Simulation summary

crystal  theory  remark  result
Ta(110)/Co2Si(101) stack  r2SCAN+rVV10  -  work of separation 5.68 J/m²; shortest distance across 2.31 Å; contact potential -0.06 eV
α-W(110)/Os(10-10) stack, coincidence cell 2  r2SCAN+rVV10  -  work of separation 6.61 J/m²; shortest distance across 2.52 Å; contact potential -0.263 eV
Si2CN4(100)/cubic CuI(110) stack  r2SCAN+rVV10  -  work of separation 0.330 J/m²; shortest distance across 1.88 Å; interface dipole 0.0396 eV
Rb2HgO2(001)/TiO2(100) [P42/mnm] stack  r2SCAN+rVV10  -  work of separation 0.338 J/m²; shortest distance across 2.87 Å; interface dipole -2.60 eV
Th(110)/4H SiC(11-20) stack, coincidence cell 3  r2SCAN+rVV10  this method failed a lab check: work of separation  work of separation 2.70 J/m²
hexagonal BN(0001)/Ba2ZrS4(101) stack  r2SCAN+rVV10  -  work of separation 0.321 J/m²; shortest distance across 3.07 Å; interface dipole -0.240 eV
TiS2(0001)/CaMg2As2(0001) stack  r2SCAN+rVV10  -  work of separation 0.778 J/m²; shortest distance across 2.48 Å; interface dipole 1.97 eV
Fm-3m PtIn2(111) on P6/mmm TiB2(0001)  r2SCAN+rVV10  -  work of separation 3.03 J/m²; shortest distance across 2.71 Å; contact potential -0.63 eV
Fe(111)/ScSi(010) stack  r2SCAN+rVV10  -  work of separation 3.13 J/m²; shortest distance across 2.36 Å; contact potential 1.22 eV
Pt(111)/Ta2N(11-2-1) stack  r2SCAN+rVV10  -  work of separation 5.36 J/m²; shortest distance across 2.52 Å; contact potential 1.49 eV
PbS(100)/GaSb(110) stack  r2SCAN+rVV10  -  work of separation 0.50 J/m²; shortest distance across 2.40 Å
As2O5(100)/NdS2(011) stack  r2SCAN+rVV10  -  work of separation 2.07 J/m²; shortest distance across 2.14 Å; interface dipole 1.78 eV